We ran r²SCAN on Nb5VMoMn (space group Amm2) and found that its mean separation ⟨d⟩ between vanadium and its 14 closest neighbors is 2.948 Å.